| compound | symmetry | system | theory | remark | result |
|---|---|---|---|---|---|
| Ba₂ZnS₃ | Pnma, No. 62 | at 300 K | r2SCAN+rVV10 | - | κL along a 1.7 W/(m K); κph ∥ b 2.6 W/(m K); lattice part of the thermal conductivity along c 1.7 W/(m K) |
| Ca₄HoO(BO₃)₃ | Cm, No. 8 | at 300 K | r2SCAN meta-GGA | - | κ_lat 1.7 W/(m K); κL at 100 nm grain size 1.5 W/(m K); phonon thermal diffusivity 0.72 mm²/s; heat capacity at constant volume (Cv) 2.32 MJ/(m³ K) |
| Fe₃Ga₄ | C2/m, No. 12 | at 600 K | r2SCAN meta-GGA | metallic, and in good metals electrons carry most of the heat; the lattice part leaves out scattering by electrons, so may be too high | κL along a 1.4 W/(m K); κph ∥ b 1.2 W/(m K); lattice part of the thermal conductivity along c 1.4 W/(m K) |
| ZnAlPS | R3m | at 600 K | r2SCAN meta-GGA | - | κL along a 10 W/(m K); κph ∥ b 10 W/(m K); lattice part of the thermal conductivity along c 8.5 W/(m K) |
| BaAs₂O₆ | P6₃/mcm, No. 193 | at 300 K | r2SCAN meta-GGA | - | κ_lat 13 W/(m K); isotopically pure lattice thermal conductivity 13 W/(m K); κL at 100 nm grain size 8.5 W/(m K); phonon thermal diffusivity 5.9 mm²/s; heat capacity at constant volume (Cv) 2.18 MJ/(m³ K); heat-capacity-weighted relative anharmonic linewidth (% of phonon frequency) 0.95 |
| TiSe5 | Cmcm | at 600 K | r2SCAN+rVV10 | metallic, and in good metals electrons carry most of the heat; the lattice part leaves out scattering by electrons, so may be too high | κL along a 3.5 W/(m K); κph ∥ b 0.43 W/(m K); lattice part of the thermal conductivity along c 1.5 W/(m K) |
| Ba₂MgTeO₆ | Fm3̄m, No. 225 | at 600 K | r2SCAN meta-GGA | - | κ_lat 3.7 W/(m K); isotopically pure lattice thermal conductivity 3.7 W/(m K); κL at 100 nm grain size 2.8 W/(m K); phonon thermal diffusivity 1.3 mm²/s; heat capacity at constant volume (Cv) 2.88 MJ/(m³ K); heat-capacity-weighted relative anharmonic linewidth (% of phonon frequency) 4.1 |
| HfTiO4 | P1 | at 300 K | r2SCAN meta-GGA | - | κL along a 4.2 W/(m K); κph ∥ b 2.8 W/(m K); lattice part of the thermal conductivity along c 4.0 W/(m K) |